Calculated properties

r²SCAN+U run on trigonal Co1 O6 Pt1 Ru1 (space group P-31c, no. 163) finished: shear modulus = 65.2 GPa, Young's modulus = 170 GPa, Poisson ratio = 0.30, density = 7.80 g/cm³, hydrostatic bulk modulus = 140 GPa, universal anisotropy index = 0.88
r2SCAN run on orthorhombic B6 Nb1 V4 (space group Cmmm, no. 65) finished: shear modulus = 240 GPa, Young's modulus = 564 GPa